Computed values

Zn5Au6Ni in Immm by r2SCAN meta-GGA -> avg. Bader charge (Ni) 0.28 e, avg. Bader charge (Au) -0.58 e, avg. Bader charge (Zn) 0.64 e
Yb-123 (Cu3YbBa2O7) by r2SCAN meta-GGA -> avg. Bader charge (Ba) 1.55 e, avg. Bader charge (Yb) 2.14 e, avg. Bader charge (Cu) 1.12 e, avg. Bader charge (O) -1.23 e
NiMgNa2F6 in P2_1/c by r2SCAN+U -> avg. Bader charge (Na) 0.91 e, avg. Bader charge (Mg) 1.79 e, avg. Bader charge (Ni) 1.49 e, avg. Bader charge (F) -0.85 e
In2Mg15Sr2 in R-3m by r2SCAN meta-GGA -> avg. Bader charge (Sr) 1.28 e, avg. Bader charge (In) -1.67 e
RhCu2Zn in I-4m2 by r2SCAN meta-GGA -> avg. Bader charge (Rh) -0.52 e, avg. Bader charge (Cu) 0.08 e, avg. Bader charge (Zn) 0.37 e
AuNiNb in C2/m by r2SCAN meta-GGA -> avg. Bader charge (Nb) 1.15 e, avg. Bader charge (Ni) -0.45 e, avg. Bader charge (Au) -0.70 e
Ni3P4O14 in P-1 by r2SCAN+U+rVV10 -> avg. Bader charge (Ni) 1.49 e, avg. Bader charge (P) 3.89 e, avg. Bader charge (O) -1.43 e
TcAg6Cl12 in R-3 by r2SCAN+rVV10 -> avg. Bader charge (Ag) 0.72 e, avg. Bader charge (Tc) 1.70 e, avg. Bader charge (Cl) -0.50 e